Computed values

At the r2SCAN level, the tetragonal BaGeP2(110) surface (I-42d) (d_slab = 10.2 Å) shows a surface ionization potential (IP) of 4.24 eV.
At the r2SCAN level, the K2NiF4-type strontium orthostannate(110) surface (I4/mmm) (half a plane of O termination above Sr2SnO2, from the bulk band edges) shows a surface ionization potential (IP) of 6.23 eV.
According to r2SCAN, the tetragonal Ag2CuPSe4(110) surface (I-4) (Se termination above AgP, from the bulk band edges) has a surface ionization potential (IP) of 5.83 eV.
According to r²SCAN+rVV10, the (100) surface of Bi5Nb3O15 (Pnc2) (ending in half a plane of Bi over 2 O, from the bulk band edges) has a surface ionization potential (IP) of 4.91 eV.
At the HSE06 level, the monoclinic Ca5AgO6(131) surface (C2/m) (Ca5AgO6 termination above Ca5AgO6, from the bulk band edges) shows a surface ionization potential (IP) of 4.57 eV.
According to HSE06, the rhombohedral Cu3VTe3S(10-11) surface (R3m) (half a plane of Cu termination above Te, from the bulk band edges) has a surface ionization potential (IP) of 4.52 eV.
At the HSE06 level, the trigonal BaMgNiF6(10-11) surface (P-31c) (F termination above F and Mg, from the bulk band edges) shows a surface ionization potential (IP) of 8.04 eV.
At the r2SCAN level, the beta-calcium pentafluoroaluminate(001) surface (F termination above F and Al, from the bulk band edges) shows a surface ionization potential (IP) of 9.06 eV.
According to HSE06, the (111) face of orthorhombic cesium 5-azidotetrazolate (CsCN7) (P212121) (half a plane of N termination above half a plane of N, CN (out of CN2), CsN (out of CsN2) and 2 N, from the bulk band edges) has a surface ionization potential (IP) of 6.68 eV.
According to r2SCAN, the (100) surface of SrTi(PO4)2 (C2/m) (ending in O over O, from the bulk band edges) has a surface ionization potential (IP) of 9.62 eV.
At the r²SCAN+U level, the orthorhombic BaGd2NiO5(010) surface (Immm) shows a surface ionization potential (IP) of 5.49 eV.
At the HSE06 level, the (001) surface of Mg(ClO4)2 (P21/c) (ending in half a plane of O over half a plane of O, half a plane of Cl, half a plane of O, half a plane of O and Mg, from the bulk band edges) shows a surface ionization potential (IP) of 10.17 eV.
At the r2SCAN level, the monoclinic La2Ti2SiO9(010) surface (C2/m) (Ti (out of TiO4) termination above 4 O (out of TiO4) and O, from the bulk band edges) shows a surface ionization potential (IP) of 6.97 eV.
According to r²SCAN+U, the tetragonal K2FeP2O7(001) surface (P-421m) (2 K termination above 2 O, from the bulk band edges) has a surface ionization potential (IP) of 2.58 eV.
At the HSE03 level, the (11-20) surface of Pb2CdSn2S5 (R-3m) (8.1 Å film) shows a surface ionization potential (IP) of 4.88 eV.
At the HSE06 level, the orthorhombic Cu3Mo2O9(101) surface (Pnma) (2 O (out of 3 O) termination above Cu, 2 O (out of 3 O), Mo (out of MoO), O (out of MoO), O (out of 3 O), Mo, O (out of 3 O) and O, from the bulk band edges) shows a surface ionization potential (IP) of 8.38 eV.